As1 Mn2 Sb1 (space group P-6m2)
functional: r2SCAN meta-GGA
compression modulus: 57 GPa

Al3 Pd1 Zr2 (space group R-3m), uniaxial strain ∥ [1-100]: +1.5%
functional: PET-OMat-S (machine-learned potential)
average volume per atom: 17.7 Å³/atom

Li3 Nd1 Se3 (space group R-3)
functional: r2SCAN meta-GGA
average volume per atom: 23.4 Å³/atom

Cr1 Se4 Sn2 (space group Pbam)
functional: r2SCAN meta-GGA
mean atoms-in-molecules (AIM) charge on Cr: 1.26 e
mean atoms-in-molecules (AIM) charge on Sn: 0.96 e
mean atoms-in-molecules (AIM) charge on Se: -0.80 e

Fe1 O4 P1 (space group P21/c)
functional: r²SCAN+U shifted to the HSE06 gap
index of refraction at 589 nm almost perpendicular to the ab-plane: 1.59
nb(589 nm): 1.60
index of refraction at 589 nm along a principal axis tilted 7° from a: 1.60
observed: Fe1 O4 P1 (heterosite, Pnma): refractive index 1.91 (at 589 nm, greatest principal value, natural mineral, may contain Mn)

In2B2AsP3 (space group Pm)
functional: HSE06 hybrid DFT
average volume per atom: 18.2 Å³/atom

TiRh2Zn (space group Fm-3m)
functional: r2SCAN meta-GGA
σ_abs/V for a small spherical nanoparticle in water at λ = 400–700 nm: 9.2 μm²/μm³
σ_abs/V for a small spherical nanoparticle in water at λ = 700–1350 nm: 4.3 μm²/μm³

In4GaP4Sb (space group Imm2)
functional: GFN1-xTB (tight binding)
average volume per atom: 26.8 Å³/atom

Au4 In1 La2 Zn3 (space group P-4m2)
functional: r2SCAN meta-GGA
reflectance at a wavelength of 450 nm: 52 %
reflectance at a wavelength of 550 nm: 60 %
reflectance at a wavelength of 633 nm: 66 %
reflectance at a wavelength of 650 nm: 67 %

RbLuP2O7 (space group P21/c)
functional: r2SCAN meta-GGA
stiffness matrix element C44: 18.6 GPa
stiffness matrix element C55: 20.1 GPa
stiffness matrix element C66: 54.6 GPa
stiffness matrix element C15: 7.5 GPa
stiffness matrix element C25: 6.6 GPa
stiffness matrix element C35: -4.1 GPa

C3 Hf4 P3 W2 (space group C2/c)
functional: r2SCAN meta-GGA
Vzz(W): 3.02 ×10²¹ V/m²
EFG asymmetry (W): 0.84

Li2MgGeO4 (space group Pc)
functional: r2SCAN meta-GGA
average volume per atom: 10.9 Å³/atom